Simulation summary

* AuGa3 [Pm-3n]: r²SCAN unit cell volume (8 atoms) 143.4 Å³
* B2 TiAu: GGA-PBE unit cell volume (2 atoms) 35.14 Å³
* Ru2Pd3Sb5 [P21/c]: r2SCAN+rVV10 unit cell volume (40 atoms) 766.8 Å³
* SrBi3 [Pm-3m]: DFT-LDA unit cell volume (4 atoms) 120.2 Å³